Computed values

| Compound | Symmetry | System | Functional | Result |
|---|---|---|---|---|
| chalcopyrite In$_{0.5}$Al$_{0.5}$As | I-42d | 2p3/2 core orbital of aluminum | HSE06 | core-level binding energy referenced to the VBM 72.72 eV |
| weberite-type La3TaO7 | Cmcm | O 1s core level, reference: IrO2, in space group 136 | r2SCAN | core-level binding energy referenced to the VBM 527.62 eV; core-electron binding energy shift (ΔCEBE) -2.38 eV; initial-state contribution to the core-level shift -3.72 eV; relaxation contribution to the binding energy shift 1.34 eV |
| WCaO$_{4}$ | I4$_{1}$/a | 2p core orbital of calcium, reference: calcium, in space group 225 | r2SCAN | core-level binding energy referenced to the VBM 344.10 eV; core-electron binding energy shift (ΔCEBE) -2.10 eV; initial-state contribution to the core-level shift -4.94 eV; relaxation contribution to the binding energy shift 2.84 eV |
| VO2(M1) | P21/c | O 1s core level | HSE06 | core-level binding energy referenced to the VBM 527.14 eV |
| MnNiF$_{6}$ | R-3 | 2p3/2 core orbital of nickel | r2SCAN+U | core-level binding energy referenced to the VBM 856.66 eV |
| MgZnSe2 | I-42d | Zn 2p core level, reference: zinc, in space group 194 | r2SCAN | core-level binding energy referenced to the VBM 1020.90 eV; core-electron binding energy shift (ΔCEBE) -0.90 eV; initial-state contribution to the core-level shift -2.17 eV; relaxation contribution to the binding energy shift 1.27 eV |
| Mo$_{2}$Y$_{5}$O$_{12}$ | C2/m | 3d5/2 core orbital of yttrium | HSE06 | core-level binding energy referenced to the VBM 155.44 eV |
| Mg$_{3}$Ge$_{6}$Sb$_{8}$ | P4$_{3}$32 | 3d5/2 core orbital of germanium | HSE06 | core-level binding energy referenced to the VBM 28.58 eV |